{"compound": "1T-zirconium disulfide", "system": "Zr 3d core level, reference: zirconium, in space group 194", "method": "r2SCAN meta-GGA", "E_B measured from E_VBM [eV]": 180.32, "core-level binding energy shift [eV]": 1.52, "initial-state contribution to the core-level shift [eV]": 0.45, "screening contribution to ΔE_B [eV]": 1.07}